Calculated properties

r2SCAN meta-GGA predicts that V2Rh3Pd3 [Pmmm] has a V 3d contribution to N(EF) in states per eV per V atom of 1.48, a Rh 4d contribution to N(EF) in states per eV per Rh atom of 0.78 and a Pd 4d contribution to N(EF) in states per eV per Pd atom of 0.54.